Simulation summary

AuCu₄ (R-3m)
functional: EAM (force field)
volume of the conventional unit cell (hexagonal axes): 190.0 Å³
number of formula units Z: 3

CsCa2PdSbO6 (C2/c)
functional: r²SCAN+rVV10
cell volume V (44 atoms): 670.1 Å³

Al₈Cr₄Dy (I4/mmm)
functional: LDA
conventional cell volume (Z = 2): 379.1 Å³

Cd₃Mg₂S₄Se (Cm)
functional: PET-MAD-S 1.6 (machine-learned potential)
unit cell volume: 498.3 Å³
number of atoms in the cell: 20
volume per atom: 24.91 Å³

Cr₁₀MnW (P-1)
functional: HSE06
volume of the unit cell (12 atoms): 138.1 Å³

NaPbBiTe3 (Cm)
functional: r²SCAN+rVV10
volume of the conventional unit cell (12 atoms): 395.9 Å³
volume per atom: 32.99 Å³

SrAl (P63/mmc)
functional: BEEF-vdW
unit cell volume: 295.4 Å³
number of atoms in the cell: 8

AsCdGeP (I2₁2₁2₁)
functional: r²SCAN
volume of the conventional unit cell (Z = 4): 381.4 Å³

NiY₂Zn₂ (C2/m)
functional: r²SCAN
conventional cell volume (Z = 4): 403.6 Å³

Mn₂Ni (Pnma)
functional: r²SCAN
cell volume V (Z = 4): 155.2 Å³

GaKMg₂ (F-43m)
functional: PET-MAD-S 1.6 (machine-learned potential)
conventional cell volume: 415.9 Å³
number of formula units Z: 4

CaP₄Y₅ (P-3m1)
functional: PBEsol
cell volume V (Z = 1): 255.7 Å³

Ca₂O₆SnTi (R3)
functional: rigid-ion Morse (force field)
unit-cell volume (hexagonal axes): 385.7 Å³
number of atoms in the cell: 30

Mo2CrMn3 (R-3m)
functional: vdW-DF-cx
volume of the unit cell (hexagonal axes, 18 atoms): 220.6 Å³

Al₃InN₂P₂ (P3m1)
functional: HISS
unit cell volume: 129.7 Å³
number of formula units Z: 1
volume per atom: 16.22 Å³

Ga₃InN₄ (Pmm2)
functional: r²SCAN
unit cell volume: 99.11 Å³
number of formula units Z: 1
volume per atom: 12.39 Å³